crystal; symmetry; functional; remark; result
Ag7Ge; Fm-3m; PET-OMAD-S (machine-learned potential); -; unit cell volume (Z = 4) 534.9 Å³
InKSe2; P-4m2; SevenNet-l3i5 (machine-learned potential); -; "unit cell volume (Z = 1) 149.0 Å³; volume per atom 37.25 Å³"
MnB4; P21/c; r2SCAN, at 300 K with vibrations; -; "unit cell volume 145.8 Å³; number of atoms in the cell 20"
H3SBr; R3m; BEEF-vdW; doubtful: it relaxed to a cell whose proportions differ from the given one's by over 8%; unit cell volume (hexagonal axes, Z = 3) 270.8 Å³
zinc-blende GaN; F-43m; PBE+D3(BJ); -; "unit cell volume (8 atoms) 95.64 Å³; volume per atom 11.96 Å³"
Zn2GeS4; I-4; r²SCAN; -; "unit cell volume (Z = 2) 289.2 Å³; volume per atom 20.66 Å³"
Mn3CuO4; Cmmm; r2SCAN+U; -; "unit cell volume 170.4 Å³; number of atoms in the cell 16; volume per atom 10.65 Å³"
2H β-GaSe; -; HSE06+D3; -; "unit cell volume 201.3 Å³; number of formula units Z 4"
Sc3MgC; Pm-3m; GGA-PBEsol; -; "unit cell volume 95.65 Å³; number of atoms in the cell 5"
RhLa2MgO6; P21/c; r²SCAN; -; "unit cell volume (20 atoms) 246.0 Å³; volume per atom 12.30 Å³"
Al3P2As; P3m1; GGA-PBEsol; -; "unit cell volume 255.1 Å³; number of atoms in the cell 12; volume per atom 21.26 Å³"
ZnMn; P4/mmm; r²SCAN; -; "unit cell volume 28.52 Å³; number of formula units Z 1"